{"compound": "triclinic C₁₃H₁₀BrNO₂", "space_group": "P-1", "method": "r2SCAN+rVV10", "m*_DOS (electrons) [m0]": 5.2, "effective density of states in the conduction band at 300 K [per cm³]": 3e+20, "spacing of the two lowest CBs [eV]": 0.01, "valence-band hole effective mass [m0]": 4.6, "valence band DOS mass [m0]": 5.0, "valence band effective density of states Nv at 300 K [per cm³]": 2.8e+20}
{"compound": "Cs2MoO2S2", "space_group": "C2/c", "system": "-3.6% biaxial strain in the (001) plane, other dimensions held", "method": "HSE06", "theoretical lowest direct band-gap energy E_dir [eV]": 3.332}
{"compound": "orthorhombic PtNi₃Y₄", "space_group": "Pmm2", "method": "r2SCAN", "hyperbolic window width [eV]": 0.00, "mean interband ε″ (800–2500 nm)": 31}
{"compound": "trigonal ordered AlP₀.₅As₀.₅", "space_group": "P3m1", "system": "-1.2% biaxial strain parallel to (0001)", "method": "PBEsol+D3(BJ)", "theoretical lowest direct band-gap energy E_dir [eV]": 2.041}
{"compound": "Sr3Al2Ge2", "space_group": "Immm", "system": "holes", "method": "HSE06 with spin–orbit coupling", "300 K Seebeck coefficient when doped to 1e+18 carriers per cubic centimeter [μV/K]": -1, "300 K Seebeck coefficient when doped to 1e+19 carriers per cubic centimeter [μV/K]": -1, "300 K Seebeck coefficient when doped to 1e+20 carriers per cubic centimeter [μV/K]": -2}
{"compound": "orthorhombic BaCuCmTe₃", "space_group": "Cmcm", "method": "r2SCAN+rVV10", "net magnetisation [μB per formula unit]": 0.00}
{"compound": "orthorhombic Sn₂CuSr", "space_group": "Cmcm", "method": "PBEsol with spin–orbit coupling", "resistivity ρ at 300 K [μΩ·cm]": 29.0}
{"compound": "orthorhombic NbInTe₃", "space_group": "Pnma", "method": "r2SCAN+rVV10", "magnetic moment [μB per atom]": 0.00}